When U2Ir2In (P4/mbm) is calculated with r2SCAN, the maximum local spin magnetic moment μ_spin within a sphere is 1.78 μ_B and the energy by which the best altermagnetic configuration is favored over the best non-altermagnetic one is -43 meV per magnetic atom.